Computed values

Crystal, Symmetry, Case, Functional, Remark, Result
Ca5CuO6, C2/m, -, r2SCAN, has imaginary modes; without LO-TO splitting, ω_max(Γ) 499 cm^-1
crystalline VW/a-Al2O3 stack, -, -, r2SCAN, a learned potential made the glass; this method failed its lab check, effective work function 4.268 eV
Ca2PtBi, P4/mmm, -, r²SCAN+rVV10, -, DOS at EF with SOC 0.28 per eV per atom
Ga4Cr2O9, P-3c1, temp. 300 K, r²SCAN+U, -, phonon thermal conductivity in the a direction inside one 100 nm grain 7.5 W/m·K; b-axis lattice thermal conductivity of a single 100 nm grain 7.5 W/m·K; lattice thermal conductivity κL of an individual 100 nm crystallite along the c axis 6.6 W/m·K
Y2InSi2, Pbam, -, r2SCAN, -, bulk resistivity times mean free path along the axis where the product is largest 35.9 ×10⁻¹⁶ Ω m²
zinc-blende AlSb(110) covered by hexagonal PtSn(10-11), -, -, r²SCAN+rVV10 with HSE06 band edges, this method failed a lab check: a barrier's change between two metals on one substrate, Schottky barrier to the conduction band 1.04 eV; Schottky barrier to the valence band 0.51 eV
Cr(BF4)Cl, C2/m, -, HSE06, -, theoretical direct gap Eg^dir 4.38 eV
TaPd2, Cmcm, +0.8% biaxial strain parallel to (001), HSE06, doubtful, frequency of the lowest Γ-point optical mode (negative values denote imaginary frequencies) 26.12 cm^-1